{"formula": "Mg3CaGeN4", "sg": "Cm", "case": "germanium-on-magnesium antisite (GeMg), 2a position, fractional coordinates 0.34, 0, 0.54, equilibrated with the crystal's decomposition phases", "xc": "r2SCAN with HSE06 band edges", "formation energy at the VBM for charge state +2 [eV]": -1.65, "formation energy at the VBM for charge state 0 [eV]": 2.29}
{"formula": "ZrK2Ge2O7", "sg": "C2/c", "case": "nitrogen-for-oxygen substitution (NO), Wyckoff 4e, fractional coordinates (0, 0.14, 0.25), defect formation energy minimized over allowed chemical potentials", "xc": "r2SCAN with HSE06 band edges", "remark": "further charges may be stable", "formation energy at the VBM for charge state +3 [eV]": -1.92, "formation energy at the VBM for charge state +1 [eV]": 1.79, "formation energy at the VBM for charge state 0 [eV]": 2.76, "formation energy at the VBM for charge state -1 [eV]": 5.11}
{"formula": "cubic zinc thioindate", "case": "aluminum-for-zinc substitution (AlZn), in the growth limit that most favours this defect", "xc": "r2SCAN with HSE06 band edges", "formation energy at the VBM for charge state +1 [eV]": -1.60, "formation energy at the VBM for charge state 0 [eV]": 0.75}
{"formula": "CdZnS2", "sg": "P-4m2", "case": "N on S's site, in the growth that favours it most", "xc": "r2SCAN with HSE06 band edges", "formation energy at the VBM for charge state +3 [eV]": 3.44, "formation energy at the VBM for charge state +2 [eV]": 3.14, "formation energy at the VBM for charge state +1 [eV]": 3.40, "formation energy at the VBM for charge state 0 [eV]": 3.13, "formation energy at the VBM for charge state -1 [eV]": 3.82}
{"formula": "platinum disulphide", "sg": "R-3m", "case": "interstitial platinum (Pt_{i}), in the growth limit that most favours this defect", "xc": "r2SCAN+rVV10 with HSE06 band edges", "formation energy at the VBM for charge state -1 [eV]": 2.98, "formation energy at the VBM for charge state -2 [eV]": 4.67}
{"formula": "Ba2BN2F", "sg": "Pnma", "case": "nitrogen-on-boron antisite (NB), in the growth limit that most favours this defect", "xc": "r2SCAN with HSE06 band edges", "remark": "further charges may be stable", "formation energy at the VBM for charge state +2 [eV]": -1.64, "formation energy at the VBM for charge state +1 [eV]": -0.16, "formation energy at the VBM for charge state 0 [eV]": 1.27, "formation energy at the VBM for charge state -1 [eV]": 4.34, "formation energy at the VBM for charge state -2 [eV]": 7.71}
{"formula": "HgRh2Se4", "sg": "Fd-3m", "case": "N on Se's site, in the growth that favours it most", "xc": "r2SCAN with HSE06 band edges", "formation energy at the VBM for charge state +1 [eV]": 3.58, "formation energy at the VBM for charge state 0 [eV]": 3.92, "formation energy at the VBM for charge state -1 [eV]": 4.33}
{"formula": "alpha-diarsenic tritelluride", "case": "nickel-for-arsenic substitution (NiAs), Wyckoff 4i, x = 0.29, y = 0, z = 0.86, growth conditions giving the defect its lowest formation energy", "xc": "r2SCAN+rVV10 with HSE06 band edges", "formation energy at the VBM for charge state +1 [eV]": 0.52, "formation energy at the VBM for charge state 0 [eV]": 0.81, "formation energy at the VBM for charge state -1 [eV]": 1.23, "formation energy at the VBM for charge state -2 [eV]": 2.29, "formation energy at the VBM for charge state -3 [eV]": 3.63}
{"formula": "Ag2SnGeS4", "sg": "Pmn21, No. 31", "case": "dysprosium at the tin position, Δμ at the growth limit of lowest defect ΔHf", "xc": "r2SCAN with HSE06 band edges", "remark": "further charges may be stable", "formation energy at the VBM for charge state +1 [eV]": 0.35, "formation energy at the VBM for charge state -1 [eV]": 3.06}
{"formula": "cesium praseodymium promethium sulfide (Cs3Pr2PmS6)", "sg": "C2/m", "case": "praseodymium vacancy (VPr), in the growth limit that most favours this defect", "xc": "r2SCAN+rVV10 with HSE06 band edges", "remark": "further charges may be stable", "formation energy at the VBM for charge state +3 [eV]": 1.08, "formation energy at the VBM for charge state +2 [eV]": 1.79, "formation energy at the VBM for charge state +1 [eV]": 2.35, "formation energy at the VBM for charge state 0 [eV]": 3.90, "formation energy at the VBM for charge state -1 [eV]": 4.91, "formation energy at the VBM for charge state -2 [eV]": 6.22}
{"formula": "AgZnPO4", "sg": "P21/c", "case": "C on O's site, site 4e at 0.35 0.67 0.12, in the growth that favours it most", "xc": "r2SCAN with HSE06 band edges", "formation energy at the VBM for charge state -2 [eV]": 12.71}
{"formula": "barium palladium telluride (BaPdTe)", "sg": "I4_1md", "case": "interstitial hydrogen atom (H_{i}), in the growth limit that most favours this defect", "xc": "r2SCAN+rVV10 with HSE06 band edges", "formation energy at the VBM for charge state +1 [eV]": 1.20, "formation energy at the VBM for charge state 0 [eV]": 1.12, "formation energy at the VBM for charge state -1 [eV]": 1.14}
{"formula": "MgS", "sg": "R3m", "case": "Cl on S's site, site 3a at 0 0 0.53, in the growth that favours it most", "xc": "r2SCAN with HSE06 band edges", "remark": "further charges may be stable", "formation energy at the VBM for charge state +1 [eV]": -2.54}
{"formula": "Sn2Cd2SbP3", "sg": "C2", "case": "tin vacancy (VSn), in the growth limit that most favours this defect", "xc": "r2SCAN+rVV10 with HSE06 band edges", "formation energy at the VBM for charge state +2 [eV]": 1.64, "formation energy at the VBM for charge state +1 [eV]": 1.79, "formation energy at the VBM for charge state 0 [eV]": 1.17, "formation energy at the VBM for charge state -1 [eV]": 2.45, "formation energy at the VBM for charge state -2 [eV]": 3.42}
{"formula": "silver zinc vanadium oxide (AgZnVO4)", "sg": "I-4", "case": "strontium-for-silver substitution (Sr_{Ag}), host decomposition products as atomic reservoirs", "xc": "r2SCAN with HSE06 band edges", "remark": "further charges may be stable", "formation energy at the VBM for charge state +1 [eV]": -0.69, "formation energy at the VBM for charge state 0 [eV]": 2.23}
{"formula": "ScSbSe3", "sg": "P2_1/m", "case": "selenium-on-antimony antisite (SeSb), in the growth limit that most favours this defect", "xc": "r2SCAN+rVV10 with HSE06 band edges", "formation energy at the VBM for charge state +1 [eV]": 1.08, "formation energy at the VBM for charge state 0 [eV]": 0.97, "formation energy at the VBM for charge state -1 [eV]": 1.00, "formation energy at the VBM for charge state -2 [eV]": 1.39, "formation energy at the VBM for charge state -3 [eV]": 1.39}
{"formula": "ordered Ga0.875Al0.125Sb", "sg": "F-43m", "case": "aluminum-on-gallium antisite (AlGa), Wyckoff site 24g, x = 0.0, y = 0.25, z = 0.25, growth conditions minimizing the defect's E_form", "xc": "r2SCAN+rVV10 with HSE06 band edges", "formation energy at the VBM for charge state 0 [eV]": 0.04}
{"formula": "silver copper aluminum oxide (AgCuAl2O4)", "sg": "P-6m2", "case": "aluminum vacancy (VAl), in the growth limit that most favours this defect", "xc": "r2SCAN with HSE06 band edges", "remark": "further charges may be stable", "formation energy at the VBM for charge state -2 [eV]": 5.94, "formation energy at the VBM for charge state -3 [eV]": 6.64}
{"formula": "zinc beryllium sulfide (ZnBe2S3)", "sg": "Fdd2", "case": "sulfur vacancy (VS), Wyckoff site 16b, x = 0.02, y = 0.42, z = 0.62, growth conditions minimizing the defect formation energy", "xc": "r2SCAN with HSE06 band edges", "formation energy at the VBM for charge state +2 [eV]": -1.21, "formation energy at the VBM for charge state +1 [eV]": 0.63, "formation energy at the VBM for charge state 0 [eV]": 1.97, "formation energy at the VBM for charge state -1 [eV]": 5.78, "formation energy at the VBM for charge state -2 [eV]": 9.73, "formation energy at the VBM for charge state -3 [eV]": 14.64}
{"formula": "ordered Ba0.75Sr0.25O", "sg": "Cmmm", "case": "strontium vacancy (VSr), in the growth limit that most favours this defect", "xc": "r2SCAN with HSE06 band edges", "remark": "further charges may be stable", "formation energy at the VBM for charge state -1 [eV]": 2.86, "formation energy at the VBM for charge state -2 [eV]": 3.79}
{"formula": "cadmium beryllium telluride (Cd3BeTe4)", "sg": "P-43m", "case": "interstitial beryllium (Be_{i}), in the growth limit that most favours this defect", "xc": "r2SCAN+rVV10 with HSE06 band edges", "formation energy at the VBM for charge state +2 [eV]": -0.05, "formation energy at the VBM for charge state +1 [eV]": 1.62, "formation energy at the VBM for charge state -1 [eV]": 4.83, "formation energy at the VBM for charge state -2 [eV]": 7.07, "formation energy at the VBM for charge state -3 [eV]": 9.51}
{"formula": "Ag6W3O20Te4", "sg": "C2/c", "case": "fluorine-for-oxygen substitution (FO), Wyckoff site 8f, x = 0.08, y = 0.12, z = 0.95, chemical potentials fixed by the decomposition phases", "xc": "r2SCAN with HSE06 band edges", "formation energy at the VBM for charge state +1 [eV]": -0.99, "formation energy at the VBM for charge state 0 [eV]": 1.84, "formation energy at the VBM for charge state -1 [eV]": 4.14}
{"formula": "Ba2ZnBi2 intermetallic", "sg": "Ibam", "case": "barium-on-zinc antisite (BaZn), in the growth limit that most favours this defect", "xc": "r2SCAN+rVV10 with HSE06 band edges", "formation energy at the VBM for charge state 0 [eV]": 1.76}
{"formula": "dehydroxylated pyrophyllite (Al2Si4O11)", "sg": "P-1", "case": "nitrogen-for-oxygen substitution (NO), Wyckoff 2i, x = 0.4, y = 0.18, z = 0.63, growth conditions giving the defect its lowest formation energy", "xc": "r2SCAN+rVV10 with HSE06 band edges", "formation energy at the VBM for charge state 0 [eV]": 2.54, "formation energy at the VBM for charge state -1 [eV]": 4.76}
{"formula": "zinc tin oxide (ZnSn2O5)", "sg": "Cmcm", "case": "interstitial zinc (Zn_{i}), in the growth limit that most favours this defect", "xc": "r2SCAN with HSE06 band edges", "remark": "further charges may be stable", "formation energy at the VBM for charge state +2 [eV]": -4.54, "formation energy at the VBM for charge state +1 [eV]": -1.89}
{"formula": "barium yttrium tantalate", "sg": "I4/m", "case": "fluorine-for-oxygen substitution (FO), Wyckoff site 8h, x = 0.24, y = 0.29, z = 0, growth conditions giving the lowest defect formation energy", "xc": "r2SCAN with HSE06 band edges", "remark": "further charges may be stable", "formation energy at the VBM for charge state +1 [eV]": -3.39, "formation energy at the VBM for charge state 0 [eV]": 1.49}
{"formula": "double perovskite PtZnLa2O6", "case": "iron-for-zinc substitution (FeZn), in the growth limit that most favours this defect", "xc": "r2SCAN with HSE06 band edges", "remark": "further charges may be stable", "formation energy at the VBM for charge state 0 [eV]": 0.98, "formation energy at the VBM for charge state -1 [eV]": 3.86, "formation energy at the VBM for charge state -2 [eV]": 6.73}
{"formula": "InAgTeS", "sg": "Cc", "case": "tellurium-on-sulfur antisite (TeS), in the growth limit that most favours this defect", "xc": "r2SCAN+rVV10 with HSE06 band edges", "formation energy at the VBM for charge state +1 [eV]": 0.26, "formation energy at the VBM for charge state 0 [eV]": 0.00}
{"formula": "Al2TeSe2", "sg": "I4_1md", "case": "nitrogen-for-tellurium substitution (NTe), in the growth limit that most favours this defect", "xc": "r2SCAN+rVV10 with HSE06 band edges", "formation energy at the VBM for charge state +1 [eV]": 4.85, "formation energy at the VBM for charge state 0 [eV]": 3.85, "formation energy at the VBM for charge state -1 [eV]": 4.90}
{"formula": "potassium bismuth disulfide", "sg": "R-3m", "case": "bismuth vacancy (VBi), in the growth limit that most favours this defect", "xc": "r2SCAN+rVV10 with HSE06 band edges", "remark": "further charges may be stable", "formation energy at the VBM for charge state +1 [eV]": 1.06, "formation energy at the VBM for charge state 0 [eV]": 2.73, "formation energy at the VBM for charge state -1 [eV]": 3.58, "formation energy at the VBM for charge state -3 [eV]": 5.26}
{"formula": "strontium orthogermanate", "sg": "Fddd", "case": "interstitial hydrogen atom (H_{i}), in the growth limit that most favours this defect", "xc": "r2SCAN with HSE06 band edges", "remark": "further charges may be stable", "formation energy at the VBM for charge state +1 [eV]": -1.95, "formation energy at the VBM for charge state -1 [eV]": 6.02}
{"formula": "ilmenite-type zinc tin trioxide", "sg": "R-3", "case": "antimony-for-tin substitution (SbSn), in the growth limit that most favours this defect", "xc": "r2SCAN with HSE06 band edges", "formation energy at the VBM for charge state +1 [eV]": -3.21}